DFT results

When NpRh2Ge2 (I4/mmm, #139) is calculated with r2SCAN, the volume-normalized absorption cross section of a small nanosphere in water (400–700 nm) is 16 μm²/μm³ and the volume-normalized absorption cross section of a small nanosphere in water (700–1350 nm) is 6.4 μm²/μm³.
When MgCuAl (Fmmm, #69) is calculated with r2SCAN, the volume-normalized absorption cross section of a small nanosphere in water (400–700 nm) is 9.7 μm²/μm³ and the volume-normalized absorption cross section of a small nanosphere in water (700–1350 nm) is 3.0 μm²/μm³.
We ran r2SCAN on NiRh4Ge2 (R-3m, #166) and found that its volume-normalized absorption cross section of a small nanosphere in water (400–700 nm) is 15 μm²/μm³ and its volume-normalized absorption cross section of a small nanosphere in water (700–1350 nm) is 4.5 μm²/μm³.
When Zr2CuAl (Amm2) is calculated with r2SCAN, the volume-normalized absorption cross section of a small nanosphere in water (400–700 nm) is 18 μm²/μm³ and the volume-normalized absorption cross section of a small nanosphere in water (700–1350 nm) is 6.6 μm²/μm³.
We ran r2SCAN on Sc4NiRh2Pd (R-3m, #166) and found that its volume-normalized absorption cross section of a small nanosphere in water (400–700 nm) is 23 μm²/μm³ and its volume-normalized absorption cross section of a small nanosphere in water (700–1350 nm) is 7.9 μm²/μm³.
We ran r2SCAN on Pd12PtSb3 (P4/mmm, #123) and found that its volume-normalized absorption cross section of a small nanosphere in water (400–700 nm) is 14 μm²/μm³ and its volume-normalized absorption cross section of a small nanosphere in water (700–1350 nm) is 3.6 μm²/μm³.
We ran r2SCAN+rVV10 on SbTe3 (Pmmm) and found that its volume-normalized absorption cross section of a small nanosphere in water (400–700 nm) is 5.4 μm²/μm³ and its volume-normalized absorption cross section of a small nanosphere in water (700–1350 nm) is 1.4 μm²/μm³.
When YScPdGa (Amm2, #38) is calculated with r2SCAN, the volume-normalized absorption cross section of a small nanosphere in water (400–700 nm) is 22 μm²/μm³ and the volume-normalized absorption cross section of a small nanosphere in water (700–1350 nm) is 6.1 μm²/μm³.
When MnCo2 (I4/mmm, #139) is calculated with r2SCAN, the volume-normalized absorption cross section of a small nanosphere in water (400–700 nm) is 14 μm²/μm³ and the volume-normalized absorption cross section of a small nanosphere in water (700–1350 nm) is 5.7 μm²/μm³.
When RhSn4 (Ccce, #68) is calculated with r2SCAN, the volume-normalized absorption cross section of a small nanosphere in water (400–700 nm) is 9.9 μm²/μm³ and the volume-normalized absorption cross section of a small nanosphere in water (700–1350 nm) is 4.0 μm²/μm³.
When CaPdAu2 (P4/mmm) is calculated with r2SCAN, the volume-normalized absorption cross section of a small nanosphere in water (400–700 nm) is 24 μm²/μm³ and the volume-normalized absorption cross section of a small nanosphere in water (700–1350 nm) is 4.0 μm²/μm³.
When MgFe2Rh3 (P4/mmm) is calculated with r2SCAN, the volume-normalized absorption cross section of a small nanosphere in water (400–700 nm) is 10 μm²/μm³ and the volume-normalized absorption cross section of a small nanosphere in water (700–1350 nm) is 3.6 μm²/μm³.
We ran r2SCAN on YIrSi2 (Immm, #71) and found that its volume-normalized absorption cross section of a small nanosphere in water (400–700 nm) is 14 μm²/μm³ and its volume-normalized absorption cross section of a small nanosphere in water (700–1350 nm) is 7.2 μm²/μm³.
We ran r2SCAN on Sr2Rh2Ga (C2/c, #15) and found that its volume-normalized absorption cross section of a small nanosphere in water (400–700 nm) is 19 μm²/μm³ and its volume-normalized absorption cross section of a small nanosphere in water (700–1350 nm) is 6.6 μm²/μm³.
When Y2NiIr (Fm-3m) is calculated with r2SCAN, the volume-normalized absorption cross section of a small nanosphere in water (400–700 nm) is 21 μm²/μm³ and the volume-normalized absorption cross section of a small nanosphere in water (700–1350 nm) is 7.1 μm²/μm³.
When Hf4MnZn3 (P4/mmm, #123) is calculated with r2SCAN, the volume-normalized absorption cross section of a small nanosphere in water (400–700 nm) is 11 μm²/μm³ and the volume-normalized absorption cross section of a small nanosphere in water (700–1350 nm) is 3.8 μm²/μm³.
When Sc2NiIr3Si4 (P-4m2) is calculated with r2SCAN, the volume-normalized absorption cross section of a small nanosphere in water (400–700 nm) is 19 μm²/μm³ and the volume-normalized absorption cross section of a small nanosphere in water (700–1350 nm) is 5.4 μm²/μm³.
When tungsten diarsenide (WAs2) (C2/m, #12) is calculated with r2SCAN, the volume-normalized absorption cross section of a small nanosphere in water (400–700 nm) is 7.5 μm²/μm³ and the volume-normalized absorption cross section of a small nanosphere in water (700–1350 nm) is 4.6 μm²/μm³.
When SrCa5Ag6 (P2/m, #10) is calculated with r2SCAN, the volume-normalized absorption cross section of a small nanosphere in water (400–700 nm) is 44 μm²/μm³ and the volume-normalized absorption cross section of a small nanosphere in water (700–1350 nm) is 9.2 μm²/μm³.
We ran r2SCAN on La3Sn4 (Cmcm, #63) and found that its volume-normalized absorption cross section of a small nanosphere in water (400–700 nm) is 15 μm²/μm³ and its volume-normalized absorption cross section of a small nanosphere in water (700–1350 nm) is 4.5 μm²/μm³.
We ran r2SCAN on La2Ni4RhGe3 (P-4m2) and found that its volume-normalized absorption cross section of a small nanosphere in water (400–700 nm) is 19 μm²/μm³ and its volume-normalized absorption cross section of a small nanosphere in water (700–1350 nm) is 6.0 μm²/μm³.
When TiNiRhIn (I-4m2, #119) is calculated with r2SCAN, the volume-normalized absorption cross section of a small nanosphere in water (400–700 nm) is 9.9 μm²/μm³ and the volume-normalized absorption cross section of a small nanosphere in water (700–1350 nm) is 3.9 μm²/μm³.
We ran r2SCAN on SrLaAu2 (Amm2, #38) and found that its volume-normalized absorption cross section of a small nanosphere in water (400–700 nm) is 36 μm²/μm³ and its volume-normalized absorption cross section of a small nanosphere in water (700–1350 nm) is 6.4 μm²/μm³.
We ran r2SCAN on Ca4Au (Pm-3m, #221) and found that its volume-normalized absorption cross section of a small nanosphere in water (400–700 nm) is 60 μm²/μm³ and its volume-normalized absorption cross section of a small nanosphere in water (700–1350 nm) is 6.4 μm²/μm³.